DFT results

Task: estimate the HSEsol result for a (100) slab of K2CuVS4 (potassium copper vanadium sulfide) (Fddd) (slab thickness = 5.3 Å).
Answer: highest spin magnetic moment among all atomic sites 1.816 Bohr magnetons

Q: What does PBEsol give for a (010) slab of Eu2CN2Cl2 (C2/m) (slab thickness = 10.3 Å)?
A: The highest spin magnetic moment among all atomic sites is 6.762 Bohr magnetons.

Task: estimate the r2SCAN result for a neutral missing Lu atom (v_{Lu}) in Lu2AlNbO7 (lutetium aluminum niobium oxide) (Cm) (33-atom host supercell).
Answer: highest spin magnetic moment among all atomic sites 0.715 Bohr magnetons